Computed values

orthorhombic K2MgPb (space group No. 63)
functional: r²SCAN
average QTAIM atomic volume of K: 27.4 Å^3
average QTAIM atomic volume of Mg: 22.4 Å^3
average QTAIM atomic volume of Pb: 82.8 Å^3

amorphous Ga2O3, Nb on Ga's site, mean over sites
functional: HSE
remark: this method failed its lab check; a learned potential made the glass
(+/2+) thermodynamic transition level above the valence band edge: 3.33 eV
(+/2+) thermodynamic transition level below the conduction band edge: 0.41 eV
(0/2+) thermodynamic transition level above the valence band edge: 3.53 eV
(0/2+) thermodynamic transition level below the conduction band edge: 0.23 eV

orthorhombic Ti2GaGeC(0 1 1) slab (space group No. 62)
functional: r²SCAN
surface energy γ: 1.54 J m⁻²

stannite Cu2CdSiTe4
functional: HSE06+D3
average volume per atom: 26.8 Å³ per atom